First-principles data

Task: estimate the r²SCAN+U+rVV10 result for MoN2Cl4 (space group I4/m).
Answer: magnetic moment 0.00 μB/formula unit

Task: estimate the r²SCAN result for Co1 Zn15 (space group No. 187).
Answer: net magnetic moment 0.91 μB/formula unit

Q: What does r²SCAN give for jamesonite (Pb₄FeSb₆S₁₄) (remark: in its own antiferromagnetic order)?
A: The total magnetic moment is 0.00 μB per formula unit.

Q: What does r²SCAN give for cubic perovskite caesium magnesium fluoride?
A: The total spin moment is 0.00 μB/formula unit.

Task: estimate the r²SCAN result for Al6 Co2 Ni3 Ru1 (space group No. 25) (remark: another spin order may be lower).
Answer: net moment m per formula unit 1.34 μ_B

Task: estimate the r²SCAN result for nickel(II) metavanadate (NiV₂O₆) (space group No. 12) (remark: doubtful: it relaxed to a cell whose proportions differ from the given one's by over 8%; other calculations of this phase find no net moment).
Answer: net moment per formula unit 2.00 μB

Q: What does HSE06 give for BaMn3S4 (space group P3121) (remark: the magnetic order is undecided)?
A: The magnetic moment is 1.67 μB per formula unit.

Task: estimate the TPSS result for gadolinium metaborate (GdB₃O₆) (space group No. 15).
Answer: net magnetic moment 7.0 μB per formula unit

Q: What does r²SCAN give for delafossite LuAgO2 (space group R-3m)?
A: The magnetic moment is 0.00 μB/formula unit.

Q: What does r²SCAN give for P4 Rh2 Sr1 (space group No. 139)?
A: The magnetic moment is 0.00 μB/formula unit.

Q: What does r²SCAN give for Co1 F4 Li1 (space group No. 65) (remark: not the ground state)?
A: The net moment is 0.00 μB/formula unit.

Task: estimate the r²SCAN+rVV10 result for Na2 S4 Zn3 (space group No. 72).
Answer: magnetic moment per formula unit 0.00 μB

Task: estimate the r²SCAN+rVV10 result for elpasolite Cs₂KVF₆ (remark: the magnetic order is undecided).
Answer: magnetic moment 2.0 μB per formula unit

Q: What does r²SCAN give for Cu2 Sb2 Sr1 (space group No. 12)?
A: The net moment m per formula unit is 0.00 μ_B.

Q: What does r²SCAN+rVV10 give for RhCd12As23 (space group P1)?
A: The magnetic moment is 0.00 μB/formula unit.

Task: estimate the r²SCAN+rVV10 result for S3 Sn1 Sr1 (space group No. 62).
Answer: magnetic moment per formula unit 0.00 μB